First-principles data

Formula & Space group & Case & Functional & Remark & Result \\
\hline
YAB (YAl3(BO3)4) & R32 & interstitial H, in the growth that favours it most & r2SCAN with HSE06 band edges & - & formation energy with Fermi level in mid gap 1.80 eV \\
Cu2NiGeS4 & C2 & - & r2SCAN shifted to the HSE06 gap & - & calculated onset above band gap 0.25 eV; onset of direct absorption at 10 per μm 1.58 eV; direct absorption at 589 nm 51 per μm; efficiency of an ideal solar cell 0.5 μm thick by direct absorption 25.4 % \\
monoclinic intermetallic Sr3Ni4Ga2 & C2/m & - & r²SCAN & - & elastic constant (C44) 35.5 GPa; elastic constant (C55) 15.4 GPa; elastic constant (C66) 19.3 GPa; elastic constant (C15) -9.6 GPa; elastic constant (C25) 1.9 GPa; elastic constant (C35) -3.7 GPa \\
monoclinic scandium niobium sulfide (ScNbS4) & C2/m & - & HSE06 with spin–orbit coupling & - & undoped conductivity over relaxation time (300 K) 0.0046 ×10¹⁸ per Ω m s; undoped conductivity over relaxation time (600 K) 0.32 ×10¹⁸ per Ω m s; undoped conductivity over relaxation time (900 K) 1.8 ×10¹⁸ per Ω m s \\
Cr3Si-type Mo3Os & - & - & r²SCAN & - & plasma energy 5.2 eV; root mean square Fermi speed 0.42 ×10⁶ m/s; coupling weighted logarithmic mean phonon energy 14 meV; coupling weighted root mean square phonon energy 16 meV; lambda times mean square phonon energy 400 meV²; phonon energy below which half of lambda lies 13 meV \\
hexagonal SbSc2Te(11-20) surface & P6_3/mmc & 10.2 Å thick & HSE06 & - & work function 3.7 eV \\
orthorhombic barium calcium copper oxide (BaCaCu4O8) & Cmmm & - & r²SCAN & - & formation energy -1.4 eV per atom \\
tetragonal lanthanum cobalt rhodium nitride (La2CoRhN) & P4/mmm & - & r²SCAN & - & resistivity times mean free path along worst axis 45.5 ×10⁻¹⁶ Ω m² \\
rhombohedral magnesium cadmium tin telluride (Mg2CdSn2Te5) & R3m & same cell size and shape as Mg2CdZn2Te5 & PBEsol & - & lowest optical phonon at the zone centre (negative if imaginary) -36.95 cm⁻¹ \\
cubic cobalt iridium phosphide (CoIrP) & F-43m & (100) surface, top layer half a layer of P, then CoIr & r²SCAN & - & tensile surface stress averaged over directions 1.7 N/m \\
tetragonal NbPd3(001) on orthorhombic Sr2Nb2O7(010) & - & - & r2SCAN+rVV10 & - & shortest distance across 1.96 Å; interface dipole 1.24 eV \\
Fr2MoCuI6 & Fm-3m & at 1 GPa & HSE06 & not the ground state & lattice constant a 11.42 Å; density 6.103 g/cm³; mean distance to the nearest neighbour 3.067 Å; shortest distance from Cu to its first shell of neighbours 2.894 Å; longest distance from Cu to its first shell of neighbours 2.894 Å; change in volume -4.149 % \\
tetragonal titanium aluminum germanide (TiAl2Ge) & I4/mmm & - & r²SCAN & - & field gradient Vzz (Ti) -4.03 ×10²¹ V/m²; field gradient's asymmetry (Ti) 0.00; quadrupole coupling size (Ti) 24.0 MHz; highest NQR line (Ti) 5.15 MHz; field gradient Vzz (Al) 0.55 ×10²¹ V/m²; field gradient's asymmetry (Al) 0.00 \\
orthorhombic calcium ruthenium germanide (CaRu2Ge2) & Fddd & - & r²SCAN & - & colour CIELAB (L*) 71; colour CIELAB (a*) -1; colour CIELAB (b*) -3; colour CIELAB (C*) 3 \\
triclinic F19MgO5V6 & P1 & - & r2SCAN+U+rVV10 & - & elastic constant (C24) 0.1 GPa; elastic constant (C25) -0.9 GPa; elastic constant (C26) -7.0 GPa; elastic constant (C34) 0.1 GPa; elastic constant (C35) -1.3 GPa; elastic constant (C36) -2.7 GPa \\
hexagonal titanium nickel antimonide (Ti5NiSb3) & P6_3/mcm & - & r2SCAN+DMFT at 600 K with a fixed double counting, paramagnetic & - & paramagnet's gap by DMFT 0.0 eV; mass enhancement by DMFT 1.24; electronic heat capacity coefficient γ by DMFT, per formula unit 19.0 mJ/(mol K²); largest instantaneous local moment along one axis by DMFT 1.64 μB; paramagnet's largest lasting local moment along one axis by DMFT 0.15 μB \\
trigonal intermetallic Ni5AgIn9 & P31m & V_In⁰ (next to 1 Ag, 6 In and 5 Ni), 30-atom simulation cell, with respect to the elemental phases & LDA & doubtful: it includes the strain energy of another functional's geometry & formation energy 1.9 eV \\
monoclinic Hf2O12P2S & Cc & - & r²SCAN & - & nearest neighbours (S–O) 1.46 Å; nearest neighbours (P–O) 1.52 Å; nearest neighbours (Hf–O) 1.98 Å \\
orthorhombic intermetallic Mg8Ga2Al & Immm & - & r²SCAN & - & resistivity times mean free path along worst axis 15.6 ×10⁻¹⁶ Ω m² \\
tetragonal Al2GeTe4 & I-4 & - & r2SCAN+rVV10 & - & distance to the next valence band 1.40 eV \\
hexagonal LaBr3(10-10) on InSe(0001) (P6_3/mmc) & - & - & r2SCAN+rVV10 & - & work of separation 0.13 J/m²; shortest distance across 3.45 Å; interface dipole 0.04 eV \\
tetragonal Cl5Fr2OPa & I4mm & - & r2SCAN+rVV10 & - & energy above hull 0.0 meV/atom; density 4.95 g/cm³; formation energy with spin-orbit coupling -2.538 eV/atom \\
rhombohedral intermetallic V3Cr3Ga2 & R32 & - & r²SCAN & - & resistivity times mean free path along worst axis 26.7 ×10⁻¹⁶ Ω m²; spin polarisation of current 38 % \\
tetragonal palladium copper gallium arsenide (Pd4CuGaAs) & P4/mmm & - & LDA & doubtful: it includes the strain energy of another functional's geometry & formation energy -0.4 eV per atom \\